Fd-3m LaNi2(100) on P42/nmc ZrO2(001)
functional: r2SCAN+rVV10 with HSE06 band edges
remark: this method failed a lab check: a barrier's change between two metals on one substrate
electron barrier height: 0.97 eV
hole barrier height: 4.72 eV

film of La5Si3 on β-Ga2O3(100)
functional: r2SCAN with HSE06 band edges
remark: this method failed its lab check
electron barrier height: 0.08 eV
hole barrier height: 4.11 eV

film of ScPd on c-BN(110)
functional: r2SCAN with HSE06 band edges
remark: this method failed its lab check
electron barrier height: 2.91 eV
hole barrier height: 2.87 eV

tetragonal MoO2(101) on tetragonal SnO2(101)
functional: r2SCAN+rVV10 with HSE06 band edges
remark: this method failed a lab check: a barrier's change between two metals on one substrate
electron barrier height: -0.183 eV
hole barrier height: 3.04 eV

cubic TiW(111) [bcc (111)] on trigonal CaMg2Sb2(0001)
functional: r2SCAN+rVV10 with HSE06 band edges
remark: this method failed a lab check: a barrier's change between two metals on one substrate
electron barrier height: 0.134 eV
hole barrier height: 1.04 eV

film of CoSi2 on Si(110)
functional: r2SCAN with HSE06 band edges
electron barrier height: 0.546 eV
hole barrier height: 0.573 eV
expt.: CoSi2 on Si: Schottky barrier for electrons 0.64 eV (film, (111) face, n-type, epitaxial single-crystal CoSi2, I-V), Schottky barrier for holes 0.43 eV (p-type Si)

film of NbIr on AlN(0001)
functional: r2SCAN with HSE06 band edges
remark: this method failed its lab check
electron barrier height: 2.90 eV
hole barrier height: 2.70 eV

film of NiSi2 on N-terminated diamond(100)
functional: r2SCAN with HSE06 band edges
remark: this method failed its lab check
electron barrier height: 3.32 eV
hole barrier height: 1.97 eV